First-principles data

Zr₃As (Pm3̄n, No. 223) / HISS / isotropic Poisson ratio (VRH): 0.352 / vL (polycrystal): 4.750 km/s / transverse elastic wave velocity in the polycrystal: 2.269 km/s / elastic Debye temperature θD: 279.1 K
Sn4BN3 (Pm-3m) / hybrid DFT (HSE06) / isotropic Poisson ratio (VRH): 0.250 / vL (polycrystal): 6.011 km/s / transverse elastic wave velocity in the polycrystal: 3.472 km/s / elastic Debye temperature θD: 479.2 K
AuSr₂Sb (Fm3̄m, No. 225) / DFT (r2SCAN) / isotropic Poisson ratio (VRH): 0.253 / vL (polycrystal): 3.314 km/s / transverse elastic wave velocity in the polycrystal: 1.905 km/s / elastic Debye temperature θD: 201.2 K
Pt₃Ni₃Co₄ (Cmmm, No. 65) / DFT (r2SCAN) / isotropic Poisson ratio (VRH): 0.328 / vL (polycrystal): 5.036 km/s / transverse elastic wave velocity in the polycrystal: 2.548 km/s / elastic Debye temperature θD: 368.9 K